r2SCAN+rVV10 gives La3Zn4Si4 [Immm] a cell volume of 446.6 Å³, a number of formula units Z of 2 and a volume per atom of 20.30 Å³.

SevenNet-0 (machine-learned potential) gives simple cubic elemental tin a cell volume (1 atom) of 29.52 Å³.

r2SCAN predicts that indium(I) tetrafluoroborate [Pnma] has a cell volume of 369.6 Å³, a number of atoms in the cell of 24 and a volume per atom of 15.40 Å³.

r2SCAN predicts that dicobalt nitride [P-31m] has a cell volume (9 atoms) of 79.44 Å³.

r2SCAN gives Sc8C2N2Se3S [C2/m] a cell volume of 500.7 Å³ and a number of formula units Z of 2.

LDA predicts that Pt2Li [Fd-3m] has a cell volume of 390.1 Å³ and a number of atoms in the cell of 24.

PBE+D3(BJ) gives GaAlNP [P3m1] a cell volume of 121.9 Å³ and a number of formula units Z of 2.

MACE-MPA-0 (machine-learned potential) gives dialuminum tritelluride [I4_1md] a cell volume (20 atoms) of 725.0 Å³.

PBEsol predicts that UCu2Si2 [I4/mmm] has a cell volume of 151.1 Å³ and a number of atoms in the cell of 10.

HSE06 gives Sr2PbSiCl2 [C2/c] a cell volume (24 atoms) of 761.9 Å³ and a volume per atom of 31.75 Å³.

PBE predicts that Ge2SiN4 [R3m] has a cell volume (hexagonal axes) of 404.4 Å³ and a number of formula units Z of 6.

r2SCAN gives Ru2ZrIn [P4/mmm] a cell volume (Z = 1) of 66.72 Å³.

r2SCAN gives rhombohedral lanthanum aluminium oxide [R-3c] a cell volume (hexagonal axes, Z = 6) of 327.2 Å³ and a volume per atom of 10.91 Å³.

r2SCAN predicts that Pd6AlSe2 [I-4m2] has a cell volume of 312.5 Å³ and a number of formula units Z of 2.

SevenNet-l3i5 (machine-learned potential) gives HfTiO4 [Pc] a cell volume of 132.4 Å³ and a number of atoms in the cell of 12.

r2SCAN gives CaTi4SiN3 [Pmma] a cell volume of 262.4 Å³ and a number of atoms in the cell of 18.

r2SCAN+rVV10 predicts that HgPt2I6 [Pc] has a cell volume (Z = 2) of 651.8 Å³.

PET-OMAD-S (machine-learned potential) gives theta-aluminum(III) oxide a cell volume of 188.7 Å³, a number of formula units Z of 4 and a volume per atom of 9.435 Å³.

SevenNet-l3i5+D3(BJ) (machine-learned potential) gives LaAlCO [R-3m] a cell volume (hexagonal axes) of 358.8 Å³ and a number of formula units Z of 6.

r2SCAN predicts that Zr2NbC3 [P6_3/mmc] has a cell volume (12 atoms) of 148.6 Å³.

GFN1-xTB (tight binding) gives indium mononitride a cell volume of 69.66 Å³ and a number of atoms in the cell of 4.

PBEsol predicts that Zr6B2CS3 [C2/m] has a cell volume (24 atoms) of 375.4 Å³.

r2SCAN+D4 gives digallium pentatelluride [I4/m] a cell volume of 443.6 Å³, a number of atoms in the cell of 14 and a volume per atom of 31.69 Å³.

r2SCAN predicts that Mg3Ir2RhSn3 [P-62m] has a cell volume of 160.9 Å³ and a number of atoms in the cell of 9.

r2SCAN predicts that NaZr6Ti3Nb6N12S6 [P-62m] has a cell volume of 473.6 Å³ and a number of formula units Z of 1.

PBE gives ScCr2Si3 [I4/mmm] a cell volume (24 atoms) of 362.4 Å³.

PBEsol gives Co3Ir [Pmm2] a cell volume (4 atoms) of 45.89 Å³.

r2SCAN gives Fe4Co3NiSi16 [P4/mmm] a cell volume (Z = 1) of 304.6 Å³.

HSE06 predicts that Mn2WCo3Pt3Ni3 [P-1] has a cell volume of 160.2 Å³ and a number of atoms in the cell of 12.

r2SCAN predicts that WMoIrAl [F-43m] has a cell volume of 237.6 Å³, a number of atoms in the cell of 16 and a volume per atom of 14.85 Å³.

r2SCAN gives In6As2PSb3 [P31m] a cell volume (12 atoms) of 375.6 Å³.

r2SCAN predicts that ZrSb2 [Pnnm] has a cell volume of 594.5 Å³ and a number of atoms in the cell of 24.